Simulation summary

r2SCAN predicts that potassium tetrasilicate [P6$_3$/m] has a strongest infrared line of 986 cm-1, a strongest infrared line's intensity of 2792 km/mol, a total infrared intensity of 11097 km/mol and a highest polar longitudinal frequency of 1167 cm-1.

r2SCAN+U and HSE06 gives NaLaCoWO$_6$ [P2$_1$] a strongest infrared line of 341 cm-1, a strongest infrared line's intensity of 1006 km/mol, a total infrared intensity of 9862 km/mol and a highest polar longitudinal frequency of 896 cm-1.